GeTiO4 (F-43m) by PBE => unit cell volume (Z = 4) 554.9 Å³
BaAg2SnS4 (I222) by vdW-DF3-opt2 => unit cell volume 395.7 Å³, number of atoms in the cell 16, volume per atom 24.73 Å³
MoAu8 (I4/mmm) by SevenNet-0 (machine-learned potential) => unit cell volume 315.9 Å³, number of atoms in the cell 18
CeYAs2 (R-3m) by r²SCAN+rVV10 => unit cell volume (hexagonal axes) 311.9 Å³, number of formula units Z 3, volume per atom 25.99 Å³
Y3ScAl2N6 (C2/m) by HSE06 => unit cell volume (24 atoms) 293.9 Å³
Hf3Zr3CoIn2 (P-62m) by r2SCAN => unit cell volume 189.5 Å³, number of atoms in the cell 9
Hg3Se2Te (P3m1) by PET-OMat-S (machine-learned potential) => unit cell volume (6 atoms) 197.1 Å³, volume per atom 32.85 Å³
AlB2-type tantalum diboride by HSEsol => unit cell volume 26.82 Å³, number of atoms in the cell 3